| Crystal | Space group | Functional | Result |
|---|---|---|---|
| AlSiSe₃ | P3̄1m | r²SCAN+rVV10 | unit-cell volume 228.0 Å³; number of atoms in the cell 10; volume per atom 22.80 Å³ |
| Zr57O23 | P321 | DFT-r2SCAN | unit-cell volume (80 atoms) 1367 Å³ |
| Ca₃Rh | Pnma | DFT-r2SCAN | unit-cell volume (16 atoms) 474.5 Å³ |
| Bi4In2S9 | P-3c1 | r²SCAN+rVV10 | unit-cell volume (30 atoms) 764.4 Å³ |
| rhombohedral GeTe | - | DFT-PBE | unit-cell volume (hexagonal axes, Z = 3) 167.4 Å³ |
| RuSi | Pnma | DFT-r2SCAN | unit-cell volume 107.4 Å³; number of atoms in the cell 8 |
| Ta₃Mo | Fm3̄m | DFT-r2SCAN | unit-cell volume 276.5 Å³; number of atoms in the cell 16; volume per atom 17.28 Å³ |
| P₂TeO₇ | P2₁/c | r²SCAN+rVV10 | unit-cell volume 516.8 Å³; number of atoms in the cell 40 |
| Mg2ScSn | P4/mmm | SOGGA | unit-cell volume 84.60 Å³; number of formula units Z 1 |
| wurtz-stannite Ag₂CdSiS₄ | - | HSEsol | unit-cell volume 345.8 Å³; number of formula units Z 2 |
| K₂BaCdBi₂ | Pmc2₁ | r²SCAN+rVV10 | unit-cell volume 443.2 Å³; number of atoms in the cell 12; volume per atom 36.93 Å³ |
| W₂AlC | P6₃/mmc | optB88-vdW | unit-cell volume (Z = 2) 106.6 Å³ |